First-principles data

When TiZrGe (Ima2) is calculated with r²SCAN, the volume of the unit cell is 218.3 Å³ and the number of atoms in the cell is 12.
We ran r²SCAN on Cs2Ag2NiPdSe4 (Pmm2) and found that its unit cell volume (Z = 1) is 287.7 Å³.
We ran PET-OMAD-S (machine-learned potential) on In3Al2As5 (Imm2) and found that its volume of the unit cell is 518.8 Å³ and its number of atoms in the cell is 20.
When Ti₆ZnTe₂ (P6̄2m) is calculated with r²SCAN, the volume of the unit cell (9 atoms) is 161.4 Å³.
When SnS₂ (Fd3̄m) is calculated with HSE, the cell volume is 1132 Å³ and the number of atoms in the cell is 48.
We ran r²SCAN on SrCaNi₂Ag₂Si₄ (C222) and found that its cell volume is 352.6 Å³ and its number of formula units Z is 2.
When NiCoCu2In2 (P-6m2) is calculated with GGA-PBE, the volume of the unit cell (6 atoms) is 88.41 Å³ and the volume per atom is 14.73 Å³.
We ran GGA-PBEsol on FeCo4 (I4/mmm) and found that its cell volume V (10 atoms) is 105.5 Å³.
We ran r²SCAN on Ac₄SbS₃ (I4/mmm) and found that its unit cell volume (Z = 2) is 501.3 Å³.
When Ca2Zn3In (Cm) is calculated with r²SCAN, the conventional cell volume (12 atoms) is 267.3 Å³ and the volume per atom is 22.28 Å³.
We ran PET-OMat-S (machine-learned potential) on PtIr2NiSi4 (Pm) and found that its unit-cell volume is 114.4 Å³ and its number of atoms in the cell is 8.
We ran HSE on CsYS₂ (P6₃/mmc) and found that its unit-cell volume (8 atoms) is 231.9 Å³ and its volume per atom is 28.99 Å³.
We ran GGA-PBEsol on InSc₃AlN₅ (Cm) and found that its cell volume is 218.8 Å³ and its number of formula units Z is 2.
When Dy₂ZnS₄ (Pnma) is calculated with r²SCAN+rVV10, the unit cell volume is 658.8 Å³ and the number of formula units Z is 4.
We ran r²SCAN+rVV10 on SrNH (Pnma) and found that its unit cell volume (Z = 4) is 163.7 Å³.
When Ba₃Rh (Cmcm) is calculated with r²SCAN+rVV10, the unit cell volume (16 atoms) is 672.5 Å³ and the volume per atom is 42.03 Å³.
When CoFeB₂ (Amm2) is calculated with rMS-RPBEl (remark: doubtful), the unit-cell volume (8 atoms) is 62.38 Å³.
When Zn₂Pb₂AsP₂Sb (C2) is calculated with PET-MAD-S 1.6 (machine-learned potential), the unit cell volume is 425.3 Å³, the number of atoms in the cell is 16 and the volume per atom is 26.58 Å³.
When fluorite-type MgF2 (Fm-3m) is calculated with r²SCAN, the volume of the conventional unit cell is 119.3 Å³ and the number of formula units Z is 4.
We ran LAK on PbSe₂ (I4/mcm) and found that its cell volume V (Z = 4) is 348.3 Å³.
When La₂WMoN₆ (Pmm2) is calculated with GGA-PBE, the cell volume is 139.1 Å³ and the number of formula units Z is 1.
We ran SevenNet-0 (machine-learned potential) on Th2NSbO (P3m1) and found that its conventional cell volume (5 atoms) is 110.0 Å³.
When Ra₇Ba₂₅O₃₂ (Pm3̄m) is calculated with r²SCAN, the volume of the conventional unit cell (Z = 1) is 1396 Å³.
We ran GGA-PBEsol on SrInAlGe2 (P3m1) and found that its unit cell volume (5 atoms) is 122.1 Å³.
When Au₂CdGeS₄ (I4̄2m) is calculated with HSE, the volume of the unit cell (Z = 2) is 362.6 Å³ and the volume per atom is 22.66 Å³.
We ran HSE03 on CaPdP (Pmc2₁) and found that its conventional cell volume is 238.2 Å³ and its number of formula units Z is 4.
When In4Ga2P3As3 (Cm) is calculated with TPSS, the cell volume V is 618.2 Å³, the number of atoms in the cell is 24 and the volume per atom is 25.76 Å³.
When AgHgF₄ (P4/mbm) is calculated with r²SCAN, the unit cell volume (Z = 2) is 167.6 Å³.
When Sn₂Si₄CGe₅ (Cm) is calculated with GGA-PBE, the conventional cell volume (24 atoms) is 529.1 Å³.
We ran revPBE+D3 on Pb₅Ge₃O₁₁ (P3) (remark: D3 may have made this false) and found that its volume of the unit cell (Z = 3) is 1007 Å³ and its volume per atom is 17.66 Å³.
We ran r²SCAN on BaSr5Ca6 (C2/m) and found that its unit cell volume (Z = 2) is 1212 Å³.
We ran r²SCAN+rVV10 on Ca3WO6 (R-3) and found that its volume of the conventional unit cell (hexagonal axes) is 823.2 Å³ and its number of formula units Z is 6.